We ran DD-RSH-CAM with spin-orbit coupling on ZnBeO2 (Pna21) and found that its calculated excess of the smallest direct bandgap over the fundamental bandgap at the DD-RSH-CAM level is 0.00 eV.

When C14H16FeN2O6 (P21/c) is calculated with r2SCAN+rVV10, the distance to the convex hull is 154 meV per atom, the E_coh per atom is 4.95 eV per atom and the density is 1.74 g cm⁻³.

When LaAg3Zn (I4mm) is calculated with r2SCAN, the reflectance at 450 nm is 62 %, the reflectance at 550 nm is 64 %, the reflectance at 633 nm is 72 % and the reflectance at 650 nm is 73 %.

We ran r2SCAN+SOC on electron transport in Y2GeO5 (Pnma) and found that its highest power factor normalised by the relaxation time at 300 K is 2.8 ×10¹⁰ W/(m K² s), its highest power factor normalised by the relaxation time at 600 K is 7.5 ×10¹⁰ W/(m K² s) and its highest power factor normalised by the relaxation time at 900 K is 13 ×10¹⁰ W/(m K² s).

When K4La3PuS8 (R-3m) is calculated with r2SCAN+rVV10, the n-type DOS effective mass is 9.2 m_e, the effective density of states for electrons at T = 300 K is 7.1e+20 cm⁻³, the gap to the next-higher conduction band in the same spin channel is 0.00 eV, the energy distance to the bottom of the conduction band of opposite spin is 0.56 eV, the hole DOS mass mdh is 13 m_e and the 300 K effective density of valence-band states NV is 1.1e+21 cm⁻³.

When Sr2RhPuO6 (P21/c) is calculated with HSE06, the calculated E_gap is 1.87 eV.

We ran r2SCAN on AuSc3N2 (P63/mmc) and found that its unscreened Drude plasma frequency ħω_p is 3.23 eV, its smallest principal value of unscreened ħω_p is 2.25 eV, its energy of the lowest plasmon mode is 12.50 eV, its plasmonic figure of merit −ε′/ε″ at 633 nm is 0.24, its percentage of solar radiation absorbed by an opaque slab is 52 % and its T_vis of a 10 nm film is 54 %.

We ran r2SCAN on Zn5Se4Te (P3m1) and found that its harmonic average of the effective mass of holes over crystal directions is 0.333 m_e.

When W_Ta in trirutile ZnTa2O6 is calculated with DD-RSH-CAM, the transition level ε(2-/3-) measured from the VBM is 5.25 eV.

When HgGaCl4 (P-1) is calculated with r2SCAN+rVV10, the C45 is -1.1 GPa, the C46 is -1.2 GPa and the C56 is -1.4 GPa.

When Mg2HfTiRh4 (P4/mmm) is calculated with r2SCAN, the electronic DOS at the Fermi energy is 0.18 per eV per atom.

When CaMgAu2Al2 (P-3m1) is calculated with r2SCAN, the imaginary part of the interband dielectric function at 3 eV is 15 and the imaginary part of the interband dielectric function at 5 eV is 5.0.

We ran LDA (VWN) on Mg4AgAl3 (P4/mmm) and found that its DOS within ~0.2 eV of EF is 0.370 states/eV per atom.

When TaVCrRu (F-43m) is calculated with r2SCAN, the real dielectric function ε1(633 nm) is -3.4 and the ε″(633 nm) is 35.

When PtAuZn (P2/m) is calculated with r2SCAN, the V/N is 15.4 Å³/atom.

When CaW3O9 (P21/m) is calculated with r2SCAN+U, the nearest-neighbour bond length d(W–O) is 1.80 angstrom and the nearest-neighbour bond length d(Ca–O) is 2.42 angstrom.

We ran r2SCAN on ScRhCu4 (F-43m) and found that its calculated E_gap is 0.00 eV.

We ran r2SCAN+rVV10 on Ag2BiTe3 (P21/m) and found that its nearest-neighbour bond length d(Ag–Te) is 2.80 angstrom and its nearest-neighbour bond length d(Bi–Te) is 3.05 angstrom.

We ran r2SCANh on Sr2(VO)3(SeO3)5 (Pnma) and found that its calculated E_gap is 3.26 eV.

When Ag2ZnGa2S5 (Cm) is calculated with PBEsol+D3(BJ), the calculated minimum direct band gap is 0.481 eV.

When HfS2 (P21/m) is calculated with r2SCAN, the band gap pressure coefficient is -48.4 meV/GPa, the calculated band gap volume deformation potential is 4.08 eV, the calculated V(∂Eg^dir/∂V) is 3.32 eV and the K is 84.4 GPa. In the lab, HfS2 (P-3m1) shows a bulk modulus of 31.9 GPa.

When MgTeO4 (P21/c) is calculated with r2SCAN, the total magnetic moment per atom is 0.00 μ_B/atom.

When CeU2O6 (P-3m1) is calculated with HSE06, the calculated E_gap is 0.00 eV.

When BaCa2SbAs (P4mm) is calculated with r2SCAN+rVV10, the Vzz(As) is 5.41 ×10²¹ V/m², the asymmetry parameter η of the As EFG tensor is 0.00, the As NQCC (absolute value) is 40.7 MHz and the max. NQR freq. (As) is 20.3 MHz.